DFT results

rVV10 predicts that Hf2 S4 Te2 Zr1 (P3m1, no. 156) has a cell volume of 229.9 Å³, a number of atoms in the cell of 9 and a volume per atom of 25.55 Å³.

PBE predicts that delta-TaN (Fm-3m, no. 225) has a unit-cell volume of 84.98 Å³ and a number of formula units Z of 4.

MACE-MPA-0 (machine-learned potential) gives Ge2 Pd1 Pt1 (Pmn2_1, no. 31) a unit cell volume of 133.1 Å³ and a number of atoms in the cell of 8.

PBEsol gives Sb3 Si1 Zr2 (P2_1/m, no. 11) a unit-cell volume of 260.6 Å³ and a number of atoms in the cell of 12.